AuB (P4/nmm) | AM05 | unit cell volume (4 atoms): 48.11 Å³
InCeNa2Te4 (P2/m) | r2SCAN+rVV10 | volume of the unit cell (8 atoms): 253.4 Å³
Zn4SeS3 (P-43m) | PET-MAD-S 1.6 (machine-learned potential) | unit cell volume: 162.8 Å³ | number of formula units Z: 1
Ga5BP6 (Pmm2) | r2SCAN | conventional cell volume (12 atoms): 223.9 Å³
VHf4C2N3 (I4mm) | SevenNet-l3i5 (machine-learned potential) | cell volume V (20 atoms): 234.6 Å³
SnAgLi2F8 (Cmmm) | r2SCAN | unit cell volume (24 atoms): 293.3 Å³
Cu (Fm-3m) | PBEsol | unit cell volume (4 atoms): 45.36 Å³
Pd2CaGe2 (I4/mmm) | r2SCAN | unit cell volume (10 atoms): 187.6 Å³ | volume per atom: 18.76 Å³
Ni3Pt4Fe (P-4m2) | EAM (force field) | unit cell volume: 101.7 Å³ | number of atoms in the cell: 8
InMg2Ba6 (Fmmm) | PET-OMat-S (machine-learned potential) | unit cell volume: 1766 Å³ | number of atoms in the cell: 36
InSnP (P3m1) | r2SCAN | volume of the conventional unit cell: 173.5 Å³ | number of atoms in the cell: 6
ordered Al0.8In0.2P0.8Sb0.2 (I-4) | HISS | unit-cell volume (20 atoms): 454.7 Å³ | volume per atom: 22.73 Å³
IrRhAl4 (C2/m) | MS0 | conventional cell volume: 167.3 Å³ | number of atoms in the cell: 12
NiRu (R-3m) | LDA | conventional cell volume (hexagonal axes, Z = 3): 70.71 Å³
rock-salt BaO (Fm-3m) | revPBE+D3(BJ) | cell volume (Z = 4): 171.8 Å³
Mn2K9As2F7 (I4/mmm) | r2SCAN | cell volume V: 856.8 Å³ | number of formula units Z: 2
Y2Ti6N (P-3m1) | HSE03 | unit cell volume (Z = 1): 169.5 Å³ | volume per atom: 18.84 Å³
CuMo3 (Pm-3m) | PBEsol | unit cell volume (Z = 1): 57.24 Å³
NaSc(SeO3)2 (Pnma) | PBEsol | volume of the unit cell: 571.2 Å³ | number of atoms in the cell: 40
Zn5Au3Ca2 (P-4m2) | r2SCAN | unit cell volume (10 atoms): 194.5 Å³ | volume per atom: 19.45 Å³
ZnCo7 (Fm-3m) | r2SCAN | unit cell volume: 356.8 Å³ | number of atoms in the cell: 32 | volume per atom: 11.15 Å³
Al4MoTi (Amm2) | LDA | unit cell volume (Z = 2): 177.3 Å³ | volume per atom: 14.77 Å³
aluminum arsenide (P42/mnm) | r2SCAN+D4 | unit cell volume (Z = 4): 189.6 Å³ | volume per atom: 23.70 Å³
GeSi7 (Cm) | PBEsol | unit cell volume: 327.1 Å³ | number of formula units Z: 2